Simulation summary

cesium barium actinium chloride (CsBaAcCl6) (P-31c) was studied in r2SCAN+rVV10, where its cell volume per atom equals 40 Å³ per atom.

calcium metagermanate garnet was studied in hybrid DFT (HSE06), where its calculated E_gap equals 4.6 eV.

Na5OsO6 (C2/m) was studied in DFT (r2SCAN), where its magnetic moment equals 0.0 μ_B/atom.

Within DFT (r2SCAN), silver rhodium fluoride (Ag6RhF12) (R-3) is found to have a r.m.s. amplitude of thermal vibration of Ag along the c-axis at T = 298 K of 0.126 Å, a u_rms of Ag perpendicular to c at 298 K of 0.132 Å, a r.m.s. amplitude of thermal vibration of Rh along the c-axis at T = 298 K of 0.106 Å, a u_rms of Rh perpendicular to c at 298 K of 0.106 Å, a r.m.s. amplitude of thermal vibration of F along the c-axis at T = 298 K of 0.164 Å and a u_rms of F perpendicular to c at 298 K of 0.161 Å.

cobalt aluminum boride (Co10AlB3) (Fm-3m) was studied in DFT (r2SCAN), where its formation energy of the most stable exchange antisite pair equals 0.36 eV.

the Sc-Hf-Zr compound ScHf2Zr4 (R-3m) was studied in DFT (r2SCAN), where its R(450 nm) equals 59 %, its R(550 nm) equals 61 %, its R(633 nm) equals 59 % and its R(650 nm) equals 58 %.

Within DFT (r2SCAN), Y4Ni2Pd (I-42d) is found to have an interband ε_2 at 3 eV of 10 and an interband ε_2 at 5 eV of 5.5.

Within r2SCAN shifted to the HSE06 gap, D03 vanadium-gallium is found to have a long-wavelength limit of the optical refractive index n_∞ of 6.24, an optical dielectric constant of 39.0, a real refractive index (589 nm) of 4.47, a photon energy hν at the 1 per micron onset of direct absorption of 0.79 eV, a calculated offset of the absorption onset above the band gap of 0.00 eV and a photon energy hν at the 10 per micron onset of direct absorption of 0.83 eV.

Within r2SCAN+rVV10, potassium neodymium actinium sulfide (K4NdAc3S8) (R-3m) is found to have an average Bader volume per K atom of 21.7 Å³, an average Bader volume per Nd atom of 19.9 Å³, an average Bader volume per Ac atom of 25.0 Å³ and an average Bader volume per S atom of 37.1 Å³.

Within DFT (r2SCAN), barium tantalum oxide (Ba2Ta2O7) (Cmcm) is found to have a rigidity modulus of 67.3 GPa, an elastic modulus of 167 GPa, a Poisson's ratio ν of 0.24, a crystal density of 7.64 g/cm3, a modulus of hydrostatic compression of 93.8 GPa and a universal elastic anisotropy (A_U) of 1.5.

Holes in ZnS (zinc monosulfide) (P3m1) was studied in HSE06 with spin–orbit coupling, where its thermopower at 900 K for a doping level of 1e+20 cm⁻³ equals 333 μV K⁻¹.

Within DFT (r2SCAN), Mg3B7O13Cl (F-43c) is found to have an average Bader volume per Mg atom of 5.4 Å³, an average Bader volume per B atom of 1.1 Å³, an average Bader volume per O atom of 12.5 Å³ and an average Bader volume per Cl atom of 32.5 Å³.

strontium gallium silicide (SrGaSi) (Pmmm) was studied in DFT (r2SCAN), where its E_f equals -0.6 eV/atom.

copper magnesium cobalt fluoride (CuMgCoF6) (C2/c) (at 300 K) was studied in r2SCAN+U, where its median mean free path of heat-carrying phonons equals 8.0 nm, its κ-weighted median phonon speed equals 2.6 km s⁻¹ and its median heat-carrier lifetime equals 3.1 ps.

Within DFT (PBEsol), Pd substituting for Ni (site 1 of 4) in IrPt4Ni7 (P-3m1) (14.3% Pd) is found to have a density of states within about 0.4 eV of the Fermi energy of 1.486 states/eV per atom, a degree of spin polarisation around E_F of -35.19 %, a total spin magnetic moment of the cell of 4.625 μB and a largest local spin magnetic moment μ_spin of 0.802 μB.

Within mBEEF, the Mo-Pt compound MoPt4 (I4/m) is found to have an E_f of -0.3 eV/atom.